Q: What does r2SCAN+rVV10 with HSE06 band edges give for a Cd monovacancy (V_Cd) in CdIn4P4Se [R3m] (in the growth limit that most favours this defect) (remark: further charges may be stable)?
A: The formation energy with Fermi level in mid gap is 1.76 eV.

Task: estimate the r2SCAN with HSE06 band edges result for an O-on-As substitution (O_As) in luzonite Ga3AlAs4 [P-43m] (in the growth limit that most favours this defect) (remark: further charges may be stable).
Answer: formation energy with Fermi level in mid gap 3.54 eV

Q: What does r2SCAN+rVV10 with HSE06 band edges give for S vacancy in C8H7KO2S [P21/c] (in equilibrium with the phases into which the crystal would decompose)?
A: The formation energy with Fermi level in mid gap is 2.56 eV.

Task: estimate the r2SCAN with HSE06 band edges result for a Ca monovacancy (V_Ca) in aragonite (calcium carbonate) (in the growth limit that most favours this defect) (remark: further charges may be stable).
Answer: formation energy with Fermi level in mid gap 0.27 eV

Task: estimate the r2SCAN with HSE06 band edges result for a F monovacancy (V_F) in RbSbBrF3 [P-1] (Wyckoff position 2i (0.22, 0.26, 0.7), at the chemical potential limit that most favours the defect).
Answer: formation energy with Fermi level in mid gap 1.04 eV

Task: estimate the r2SCAN with HSE06 band edges result for a P-on-N substitution (P_N) in α-strontium carbodiimide (4c position, (x, y, z) = (0.42, 0.25, 0.32), growth chemical potentials minimizing the defect's E_form) (remark: further charges may be stable).
Answer: formation energy with Fermi level in mid gap 1.65 eV

Task: estimate the r2SCAN with HSE06 band edges result for an Ag monovacancy (V_Ag) in CaAgP [P-62m] (in the growth limit that most favours this defect).
Answer: formation energy with Fermi level in mid gap 0.26 eV

Task: estimate the r2SCAN with HSE06 band edges result for an As monovacancy (V_As) in Ga5As3S3 [Pmm2] (1c position, (x, y, z) = (0.5, 0, 0.26), growth chemical potentials minimizing the defect's E_form) (remark: further charges may be stable).
Answer: formation energy with Fermi level in mid gap 2.56 eV

Q: What does r2SCAN+rVV10 with HSE06 band edges give for a Mg-on-Pm substitution (Mg_Pm) in Cs3Pr2PmS6 [C2/m] (in the growth limit that most favours this defect) (remark: further charges may be stable)?
A: The formation energy with Fermi level in mid gap is 1.02 eV.

Task: estimate the r2SCAN+rVV10 with HSE06 band edges result for a F-on-S substitution (F_S) in ScAsS3 [Pnma] (4c position, (x, y, z) = (0.49, 0.25, 0.62), growth chemical potentials minimizing the defect's E_form).
Answer: formation energy with Fermi level in mid gap 0.26 eV

Task: estimate the r2SCAN with HSE06 band edges result for a Bi-on-Pb substitution (Bi_Pb) in cerussite (lead(II) carbonate) (in the growth limit that most favours this defect) (remark: further charges may be stable).
Answer: formation energy with Fermi level in mid gap -0.10 eV

Task: estimate the r2SCAN with HSE06 band edges result for an Al-on-Li antisite (Al_Li) in pentalithium aluminate [Pbca] (8c position, (x, y, z) = (0.1, 0.14, 0.13), growth chemical potentials minimizing the defect's E_form) (remark: further charges may be stable).
Answer: formation energy with Fermi level in mid gap -0.01 eV

Q: What does r2SCAN with HSE06 band edges give for a F-on-S substitution (F_S) in YIn3S6 [P2_1/m] (2e site, x = 0.96, y = 0.25, z = 0.1, in the growth limit that most favours the defect) (remark: further charges may be stable)?
A: The formation energy with Fermi level in mid gap is -0.06 eV.

Q: What does r2SCAN with HSE06 band edges give for an Al interstitial (Al_i) in Ba3Al4O9 [P-1] (in the growth limit that most favours this defect) (remark: further charges may be stable)?
A: The formation energy with Fermi level in mid gap is 0.70 eV.

Q: What does r2SCAN+rVV10 with HSE06 band edges give for Cl on Se's site in In6Se7 [P21/m] (site 2e at 0.83 0.25 0.97, in the growth that favours it most) (remark: further charges may be stable)?
A: The formation energy with Fermi level in mid gap is 0.19 eV.

Q: What does r2SCAN with HSE06 band edges give for a Li-on-Be substitution (Li_Be) in BeSiAsP [Cc] (in the growth limit that most favours this defect)?
A: The formation energy with Fermi level in mid gap is 0.94 eV.

Q: What does r2SCAN+rVV10 with HSE06 band edges give for a Te-on-Bi antisite (Te_Bi) in Bi2WO4(TeO3)2 [C2/c] (in the growth limit that most favours this defect)?
A: The formation energy with Fermi level in mid gap is 0.33 eV.

Task: estimate the r2SCAN with HSE06 band edges result for a Rb monovacancy (V_Rb) in RbBiCr4O14 [P2_1/c] (chemical potentials set by the host's decomposition products) (remark: further charges may be stable).
Answer: formation energy with Fermi level in mid gap 0.85 eV

Task: estimate the r2SCAN with HSE06 band edges result for an O interstitial (O_i) in stannic selenite [P2_1/c] (in the growth limit that most favours this defect).
Answer: formation energy with Fermi level in mid gap 1.76 eV

Task: estimate the r2SCAN with HSE06 band edges result for an Yb-on-Na substitution (Yb_Na) in β-sodium metagallate (in the growth limit that most favours this defect) (remark: further charges may be stable).
Answer: formation energy with Fermi level in mid gap -0.68 eV

Task: estimate the r2SCAN with HSE06 band edges result for a P interstitial (P_i) in luzonite-type InGa3P4 [P-43m] (in the growth limit that most favours this defect).
Answer: formation energy with Fermi level in mid gap 3.35 eV

Task: estimate the r2SCAN with HSE06 band edges result for Sb on Ge's site in BaCu2GeS4 [P3121] (in the growth that favours it most).
Answer: formation energy with Fermi level in mid gap 1.20 eV

Q: What does r2SCAN+rVV10 with HSE06 band edges give for a F-on-Se substitution (F_Se) in Zn3Te2Se [Cc] (in the growth limit that most favours this defect)?
A: The formation energy with Fermi level in mid gap is 1.75 eV.

Task: estimate the r2SCAN with HSE06 band edges result for a F-on-O substitution (F_O) in cubic antiperovskite Ca3GeO (in the growth limit that most favours this defect) (remark: further charges may be stable).
Answer: formation energy with Fermi level in mid gap 0.78 eV